DFT (r2SCAN) gives Ta$_{4}$NiP (space group P4/nbm, No. 125) a unit-cell volume (12 atoms) of 185.0 Å³ and a volume per atom of 15.42 Å³.
DFT (r2SCAN) gives Ba$_{2}$MoO$_{5}$ (space group Pna2$_{1}$, No. 33) a volume of the conventional unit cell of 495.4 Å³, a number of atoms in the cell of 32 and a volume per atom of 15.48 Å³.
DFT (r2SCAN) predicts that SnZn$_{4}$SSe$_{4}$ (space group R3m, No. 160) has a volume of the unit cell (hexagonal axes, 30 atoms) of 730.0 Å³.
PET-MAD-S 1.6 (machine-learned potential) gives ilmenite sodium antimonate a unit cell volume (hexagonal axes, 30 atoms) of 389.2 Å³ and a volume per atom of 12.97 Å³.
DFT (r2SCAN) gives MgMn$_{2}$H (space group I-4m2, No. 119) a unit cell volume (8 atoms) of 106.1 Å³.
r2SCAN+U predicts that Co2O3 (space group Fddd) has a conventional cell volume (80 atoms) of 734.4 Å³ and a volume per atom of 9.180 Å³.
optB88-vdW gives rock-salt strontium sulfide a volume of the conventional unit cell of 218.4 Å³, a number of formula units Z of 4 and a volume per atom of 27.30 Å³.
DFT (PBE) gives SrPbHf$_{2}$O$_{6}$ (space group P4/mmm, No. 123) a cell volume V of 143.6 Å³ and a number of formula units Z of 1.
PET-MAD-S 1.6 (machine-learned potential) predicts that TiWCuAl (space group F-43m, No. 216) has a unit cell volume of 234.5 Å³ and a number of formula units Z of 4.
rev-vdW-DF2 predicts that PbSiAs2 (space group R3m) has a unit cell volume (hexagonal axes) of 349.5 Å³ and a number of atoms in the cell of 12.
DFT (r2SCAN) gives La$_{2}$Zn$_{4}$In$_{3}$Ga (space group P-4m2, No. 115) a volume of the conventional unit cell of 221.0 Å³ and a number of formula units Z of 1.
GFN1-xTB (tight binding) gives ordered Sn$_{0.0625}$Ge$_{0.3125}$Si$_{0.625}$ (space group P1, No. 1) a volume of the conventional unit cell of 371.5 Å³ and a number of atoms in the cell of 16.
vdW-DF-C09 predicts that LiMo$_{3}$Se$_{6}$ (space group P-3m1, No. 164) has a unit-cell volume (Z = 1) of 189.3 Å³.
DFT (r2SCAN) gives Ti$_{4}$NbW$_{3}$Cu$_{4}$ (space group Pmm2, No. 25) a volume of the unit cell (Z = 1) of 177.5 Å³.
DFT (r2SCAN) predicts that LaCuSb$_{2}$ (space group P4/nmm, No. 129) has a conventional cell volume (8 atoms) of 201.0 Å³.
DFT (PBEsol) predicts that ScZrIr2 (space group C2/m) has a volume of the conventional unit cell of 134.7 Å³ and a number of formula units Z of 2.